{"compound": "Y3Ru2Zn", "space_group": "P4/mmm, No. 123", "method": "PBEsol", "formation energy [eV per atom]": -0.32}
{"compound": "Mo2Ni3Si Laves phase", "method": "r2SCAN+SOC", "orbital moments (spins along a, Mo) [μB]": -0.004}
{"compound": "Ca2Cr(PO4)2·2H2O", "space_group": "P-1, No. 2", "method": "r2SCAN+U", "electron density of states mass [m_e]": 8.8, "effective density of conduction states at 300 K [per cm³]": 6.5e+20, "distance to the next conduction band of its spin [eV]": 0.82, "distance to the conduction bottom of the other spin [eV]": 0.85, "hole mass [m_e]": 12, "hole density of states mass [m_e]": 7.4}
{"compound": "Pnma Ca2GeO4(101) on P63/mmc MoTe2(0001)", "method": "r2SCAN+rVV10", "work of separation [J/m²]": 0.36, "shortest distance across [Å]": 3.07, "interface dipole [eV]": -0.68}
{"compound": "Y2Zn15Al2", "space_group": "R-3m, No. 166", "method": "r²SCAN", "resistivity times mean free path along worst axis [×10⁻¹⁶ Ω m²]": 24.4}
{"compound": "Y6Pd16In7", "space_group": "Fm-3m, No. 225", "method": "r²SCAN", "bulk modulus [GPa]": 112}
{"compound": "Sc2CoNi", "space_group": "P4/mmm, No. 123", "method": "r²SCAN", "reflectance (450 nm) [%]": 44, "reflectance (550 nm) [%]": 40, "reflectance (633 nm) [%]": 40, "reflectance (650 nm) [%]": 41}
{"compound": "ZrNi2Al5", "space_group": "I4/mmm, No. 139", "method": "r2SCAN+DMFT at 600 K with a fixed double counting, paramagnetic", "paramagnet's gap by DMFT [eV]": 0.0, "mass enhancement by DMFT": 1.10, "electronic heat capacity coefficient γ by DMFT, per formula unit [mJ/(mol K²)]": 5.4, "largest instantaneous local moment along one axis by DMFT [μB]": 0.89, "paramagnet's largest lasting local moment along one axis by DMFT [μB]": 0.00}